First-principles data

With r2SCAN with HSE06 band edges, we obtain for Li on Ca's site in Ca3HfZr2N6 (C2/m) (site 2a at 0 0 0, in the growth that favours it most) a midgap formation energy of 1.06 eV.
Calculations on a substitutional P impurity at the S site (P(S)) in CuS2Sc (P3m1) (1c (2/3, 1/3, 0.14), at the chemical potentials most favorable to the defect) with r2SCAN with HSE06 band edges yield a midgap formation energy of 0.66 eV.
Calculations on Y on Ga's site in Ba2YGaTe5 (Cmc21) (in the growth that favours it most) with r2SCAN+rVV10 with HSE06 band edges yield a midgap formation energy of 0.45 eV.
With r2SCAN+rVV10 with HSE06 band edges, we obtain for N on Se's site in MgCd2ZnSe4 (I-4) (in the growth that favours it most) a midgap formation energy of 2.43 eV.
Calculations on O on As's site in Al5As3S3 (Pmm2) (site 1c at 0.5 0 0.26, in the growth that favours it most) with r2SCAN with HSE06 band edges (remark: further charges may be stable) yield a midgap formation energy of 2.27 eV.
With r2SCAN with HSE06 band edges, we obtain for N on O's site in BaBiSbO6 (P-31c) (in equilibrium with the phases into which the crystal would decompose) a midgap formation energy of 6.15 eV.
With r2SCAN with HSE06 band edges, we obtain for a Sn antisite on the vanadium site (Sn(V)) in O8SnSrV2 (C2/c) (at the defect's most favorable μ limit) a midgap formation energy of 3.05 eV.
Calculations on a Mg antisite on the Li site (Mg(Li)) in Li2Mg2O12S3 (Pbcn) (at the defect's most favorable μ limit) with r2SCAN with HSE06 band edges yield a midgap formation energy of 1.41 eV.